Computed values

r2SCAN predicts that Sr2NiGa3Ge4 in P-4m2, tetragonal has a λ at the reflectance dip of 440 nm and a dip reflectance of 47 %. r2SCAN predicts that BaSrBiNbO6 in P222, orthorhombic has a Nb NQCC (absolute value) of 8.07 MHz and a highest pure quadrupole resonance frequency of niobium of 1.28 MHz. Boltzmann equation in r2SCAN+rVV10 gives chalcopyrite AgInS2 in I-42d, tetragonal a ratio of coherence conductivity κc to total lattice thermal conductivity κL at 300 K (BTE with the r2SCAN functional) of 17.00 %, an anisotropy factor κ_lat(max)/κ_lat(min) at T = 300 K from the BTE with the r2SCAN meta-GGA of 1.04, a minimum over directions of the lattice thermal conductivity κl at 300 K from r2SCAN Boltzmann transport of 0.69 W/m·K, a mean relative phonon linewidth at 300 K (BTE, r2SCAN) of 3.60 % and an average κL at 300 K (BTE, r2SCAN) of 0.70 W/m·K. r2SCAN predicts that trigonal V6C5 has a 3d-projected electron count per V site in the occupied bands of 3.8, a normalized first moment of the occupied V 3d projected density of states about EF of -3.39 eV, a 2p-projected electron count per C site in the occupied bands of 3.3 and a normalized first moment of the occupied C 2p projected density of states about EF of -4.70 eV. PBEsol predicts that NiZnGe in P4/nmm, tetragonal has an average DOS within approximately ±0.2 eV of the Fermi level of 0.536 states/eV per atom, a Hill-averaged shear modulus GH of 41.65 GPa, an isotropic Young's modulus in the Voigt–Reuss–Hill (VRH) scheme of 112.1 GPa, a stiffness matrix element C11 of 176.8 GPa, a stiffness matrix element C12 of 62.47 GPa and a stiffness matrix element C13 of 99.66 GPa. Meep, on r2SCAN gives MnB4 in Immm, orthorhombic a wire-grid extinction ratio (ER) at λ = 365 nm of 48.1 dB and a WGP transmittance at 365 nm of 60 %. r2SCAN+rVV10 gives CuPO3 in Pbcm, orthorhombic a mean Bader effective charge QB of Cu of 0.72 e, a mean Bader effective charge QB of P of 3.86 e and a mean Bader effective charge QB of O of -1.52 e. r2SCAN predicts that Cu2MgZrO4 in C2/m, monoclinic has an E_form of -2.27 eV atom⁻¹. r2SCAN gives TiCu4Al in P3m1, trigonal an E_form of -0.15 eV atom⁻¹. r2SCAN gives GaAl2N3 in Cm, monoclinic a root-mean-square displacement of Ga along one axis at 298 K of 0.056 Å, a root-mean-square displacement of Al along one axis at 298 K of 0.056 Å and a root-mean-square displacement of N along one axis at 298 K of 0.059 Å. DD-RSH-CAM predicts that MgCd2ZnSe4 in Pm, monoclinic (at 0.5 GPa) has a computed energy band gap of 2.65 eV. r2SCAN predicts that AgBC4P2N2 in Cmm2, orthorhombic has a directionally averaged hole effective mass (harmonic mean) of 1.774 m_0 and a highest Gamma-point phonon wavenumber of the calculated cell of 2308 1/cm.